Formula, Space group, Theory, Mass per unit volume [g cm⁻³], Energy above the convex hull of competing phases [meV per atom], E_coh per atom [eV/atom], Total density of states (TDOS) at EF [per eV per atom]
Fe₆Ge₆Sc, No. 191, r²SCAN, 7.53, -26, 4.46, 0.41